Calculated properties

r2SCAN predicts that Hf₅BN₄ (I4/m) has a mean on site force constant (Hf) of 240 N/m, a mean on site force constant (B) of 281 N/m and a mean on site force constant (N) of 189 N/m. r2SCAN+rVV10 predicts that CoN2F2 (P-3m1) has a mean on site force constant (Co) of 199 N/m, a mean on site force constant (N) of 808 N/m and a mean on site force constant (F) of 113 N/m. r2SCAN+rVV10 gives La2S3 (Pnma) a mean on site force constant (La) of 125 N/m and a mean on site force constant (S) of 92 N/m. r2SCAN predicts that scandium chromium sulfide (ScCrS₃) (R3̄) has a mean on site force constant (Sc) of 133 N/m, a mean on site force constant (Cr) of 175 N/m and a mean on site force constant (S) of 131 N/m. r2SCAN predicts that BaBe(PO₄)F (Cc) has a mean on site force constant (Ba) of 79 N/m, a mean on site force constant (Be) of 280 N/m, a mean on site force constant (P) of 1053 N/m, a mean on site force constant (O) of 363 N/m and a mean on site force constant (F) of 120 N/m. r2SCAN gives hafnium telluride (Hf₂Te) (C2/m) a mean on site force constant (Hf) of 145 N/m and a mean on site force constant (Te) of 132 N/m. r2SCAN+rVV10 gives Sr₅Sb₃F (I4/mcm) a mean on site force constant (Sr) of 66 N/m, a mean on site force constant (Sb) of 71 N/m and a mean on site force constant (F) of 68 N/m. r2SCAN+rVV10 predicts that rubidium palladium selenide (Rb₂PdSe₂) (Immm) has a mean on site force constant (Rb) of 33 N/m, a mean on site force constant (Pd) of 162 N/m and a mean on site force constant (Se) of 103 N/m. r2SCAN predicts that A-type Pm₂O₃ has a mean on site force constant (Pm) of 236 N/m and a mean on site force constant (O) of 151 N/m. r2SCAN+rVV10 gives strontium bismuth aluminum selenide (Sr₂BiAlSe₅) (Cmc2₁) a mean on site force constant (Sr) of 63 N/m, a mean on site force constant (Bi) of 106 N/m, a mean on site force constant (Al) of 162 N/m and a mean on site force constant (Se) of 92 N/m. r2SCAN+U predicts that zinc vanadium oxide (ZnV₃O₈) (Iba2) has a mean on site force constant (Zn) of 131 N/m, a mean on site force constant (V) of 622 N/m and a mean on site force constant (O) of 253 N/m. r2SCAN gives L21 Ni₂TaGa a mean on site force constant (Ni) of 77 N/m, a mean on site force constant (Ta) of 209 N/m and a mean on site force constant (Ga) of 136 N/m.